Calculations on rhombohedral MnO2Te (#166) with r2SCAN+U yield a net moment per formula unit of 0.00 μB.

With r2SCAN-L, we obtain for cubic Fe-Ni-Pb compound Fe2NiPb (#216) (remark: another spin order may be lower) a magnetic moment of 5.47 μB/formula unit.

Calculations on Mn2TeO6 (P42/mnm) with PBE+U (remark: other calculations of this phase find no net moment) yield a total magnetic moment of 8.00 μB per formula unit.

With PBEsol, we obtain for tetragonal BaNa2O4Si (#121) a net moment of 0.00 μB/formula unit.

Calculations on orthorhombic AsInMgTe (#31) with r2SCAN+rVV10 yield a magnetic moment per formula unit of 0.00 μB.

Calculations on monoclinic Ca3WO6 (tricalcium tungstate) (#14) with r²SCAN yield a total spin moment of 0.00 μB/formula unit.

With PBE, we obtain for rhombohedral potassium copper phosphide KCu4P2 (#166) a total magnetic moment per formula unit of 0.00 μB.

Calculations on hexagonal Zr-Mn-Sn compound ZrMn6Sn6 (#191) with r²SCAN yield a magnetic moment per formula unit of 0.00 μB.